We ran r2SCAN on SrCO3 (space group #190) and found that its cell volume V (20 atoms) is 308.0 Å³ and its volume per atom is 15.40 Å³.

We ran LDA on PtHg2 (space group #189) and found that its unit cell volume (9 atoms) is 162.1 Å³.

We ran HSE06 on Na2CdZrO4 (space group #82) and found that its conventional cell volume is 259.9 Å³ and its number of atoms in the cell is 16.

When ZnBeTe2 (space group P-4m2) is calculated with HSE06+D3, the unit cell volume (Z = 1) is 97.12 Å³.

When MoCdInF6 (space group #149) is calculated with r²SCAN+rVV10 (remark: doubtful: it relaxed to a cell whose proportions differ from the given one's by over 8%), the unit cell volume (9 atoms) is 156.7 Å³.

We ran MACE-MPA-0 (machine-learned potential) on LaSc2In (space group #123) and found that its unit cell volume is 107.8 Å³ and its number of atoms in the cell is 4.

We ran SevenNet-0 (machine-learned potential) on Pb2HfTiO6 (space group P4/mmm) and found that its cell volume V is 135.0 Å³ and its number of formula units Z is 1.

We ran PBEsol on MgZr3 (space group P63/mmc) and found that its volume of the unit cell is 173.4 Å³ and its number of formula units Z is 2.